DFT results

Crystal & Space group & Method & Result \\
\hline
HfPtSe2Te2 & P2/m & rVV10 & unit-cell volume (6 atoms) 164.3 Å³ \\
monoclinic copper diphosphide (CuP$_2$) & P2$_1$/c & r2SCAN+rVV10 & conventional cell volume 189.7 Å³; number of atoms in the cell 12; volume per atom 15.81 Å³ \\
monoclinic BaSbI & P2$_1$/m & r2SCAN+rVV10 & volume of the conventional unit cell 226.1 Å³; number of formula units Z 2 \\
Ca2SnTiO6 & Amm2 & SevenNet-l3i5 (machine-learned potential) & conventional cell volume 259.0 Å³; number of formula units Z 2 \\
triclinic Mo$_3$(P$_2$O$_7$)$_2$ & P$\bar{1}$ & r2SCAN+U & conventional cell volume (Z = 1) 264.6 Å³ \\
CO2 & C2 & CHGNet 0.3.0 (machine-learned potential) & conventional cell volume (24 atoms) 227.7 Å³ \\
pyrochlore Lu$_2$V$_2$O$_7$ & - & r2SCAN+U+rVV10 & unit-cell volume 964.5 Å³; number of atoms in the cell 88 \\
rhombohedral Hg$_2$Cd$_3$Se$_5$ & R3m & r2SCAN & cell volume (hexagonal axes) 876.6 Å³; number of formula units Z 3 \\
B19 WIr & - & PBE & unit cell volume (Z = 2) 60.44 Å³ \\
rhombohedral Ba$_3$FeRuO$_8$ & R3m & r2SCAN & unit cell volume (hexagonal axes) 628.9 Å³; number of atoms in the cell 39 \\
TiRh4Zn2Al & P4/mmm & r2SCAN & cell volume 108.4 Å³; number of atoms in the cell 8 \\
monoclinic MgCd$_3$SeTe$_3$ & Cm & r2SCAN-L & unit cell volume 532.3 Å³; number of atoms in the cell 16 \\
orthorhombic BaSe$_2$Mo$_2$O$_{11}$ & Cmc2$_1$ & PBEsol & cell volume V 980.3 Å³; number of formula units Z 4; volume per atom 15.32 Å³ \\
orthorhombic Cs$_2$PdTe$_2$ & Immm & PBEsol & cell volume (Z = 2) 371.4 Å³; volume per atom 37.14 Å³ \\
orthorhombic SnSiO$_4$ & Cmmm & OFR2 & unit cell volume (12 atoms) 119.3 Å³ \\
ZrVAs & I4/mmm & r2SCAN & unit cell volume (12 atoms) 201.8 Å³ \\